Simulation summary

Task: estimate the AM05 result for Pd6Cu (R-3).
Answer: DOS near E_F (about ±0.2 eV) 1.803 states/eV per atom

Q: What does TM give for hexagonal YAgAs (P6₃/mmc)?
A: The DOS near E_F (about ±0.2 eV) is 0.534 states/eV per atom.